triclinic LiFeMo2O8 (P-1, no. 2) by PBE+U -> volume of the unit cell (24 atoms) 337.2 Å³
rhombohedral Sc2SnB2 (R-3m, no. 166) by r2SCAN -> volume of the unit cell (hexagonal axes) 225.9 Å³, number of formula units Z 3
Y2Pt3AgSi4 (P-4m2) by r2SCAN -> volume of the unit cell 174.5 Å³, number of formula units Z 1
NaPt4Sb2 (R-3m) by PBE -> volume of the unit cell (hexagonal axes) 429.2 Å³, number of atoms in the cell 21, volume per atom 20.44 Å³